r2SCAN meta-GGA run on Mg5InSb4 in P2/m, no. 10 finished: unit cell volume (10 atoms) = 270.1 Å³, volume per atom = 27.01 Å³
MEAM (force field) run on Cr6FeNi5 in Immm finished: unit cell volume (Z = 2) = 275.0 Å³, volume per atom = 11.46 Å³
HSE06 hybrid DFT run on CaNi4S6O2 in R-3m, no. 166 (remark: doubtful) finished: unit cell volume (hexagonal axes, Z = 3) = 733.9 Å³
r2SCAN meta-GGA run on Ni2AlSi3 in C2221, no. 20 finished: unit cell volume (Z = 4) = 310.1 Å³
r2SCAN+rVV10 run on Ag2Se in P63/mmc, no. 194 finished: unit cell volume (Z = 2) = 131.3 Å³
r2SCAN+D4 run on CsBaN3O6 in R3, no. 146 finished: unit cell volume (hexagonal axes) = 614.0 Å³, number of formula units Z = 3
r2SCAN meta-GGA run on SrYPd2 in Amm2, no. 38 finished: unit cell volume (8 atoms) = 197.3 Å³
r2SCAN meta-GGA run on Cu3AsSe4 in Fmm2 finished: unit cell volume (Z = 4) = 685.3 Å³
rigid-ion Morse (force field) run on CaO in P63/mmc, no. 194 finished: unit cell volume = 67.04 Å³, number of formula units Z = 2, volume per atom = 16.76 Å³
mBEEF run on MgPt2Ga in I4/mmm, no. 139 finished: unit cell volume (8 atoms) = 115.9 Å³
GGA-PBEsol run on MnFeCoNi5 in P4/mmm, no. 123 finished: unit cell volume (8 atoms) = 85.58 Å³
PET-MAD-S 1.6 (machine-learned potential) run on HfSi5C3Ge3 in P3m1 finished: unit cell volume = 181.0 Å³, number of formula units Z = 1, volume per atom = 15.09 Å³
HSE06 hybrid DFT run on Ca2WO5 in P21/c, no. 14 finished: unit cell volume = 411.8 Å³, number of atoms in the cell = 32
PET-OMAD-S (machine-learned potential) run on Pb3SiGe2Sn2 in Fmm2, no. 42 finished: unit cell volume (32 atoms) = 1017 Å³
r2SCAN+rVV10 run on Ba2MgAg3Bi4 in P-4m2, no. 115 finished: unit cell volume (Z = 1) = 293.6 Å³
r2SCAN+rVV10 run on Ca4Al2Si2O11 in C2/c, no. 15 finished: unit cell volume = 812.4 Å³, number of formula units Z = 4
GGA-PBEsol run on In3GaTe2Se2 in C2, no. 5 finished: unit cell volume = 441.2 Å³, number of formula units Z = 2
r2SCAN meta-GGA run on Zn2BiSb3 in P21/c, no. 14 finished: unit cell volume (Z = 4) = 766.8 Å³
r2SCAN meta-GGA run on AuIn3Sn2S8 in R3m, no. 160 finished: unit cell volume (hexagonal axes) = 992.5 Å³, number of formula units Z = 3, volume per atom = 23.63 Å³
SevenNet-0 (machine-learned potential) run on YAl in Pm-3m, no. 221 finished: unit cell volume (Z = 1) = 46.92 Å³, volume per atom = 23.46 Å³
r2SCAN meta-GGA run on rocksalt SrS in Fm-3m, no. 225 finished: unit cell volume = 220.9 Å³, number of atoms in the cell = 8
GGA-PBEsol run on beta-BiNbO4 finished: unit cell volume (Z = 4) = 323.5 Å³
r2SCAN+U run on CaLa7Mn8O24 in Pm-3m, no. 221 finished: unit cell volume = 470.4 Å³, number of formula units Z = 1
revTPSS run on Ho3Co4Ga4 in Immm, no. 71 finished: unit cell volume = 356.8 Å³, number of formula units Z = 2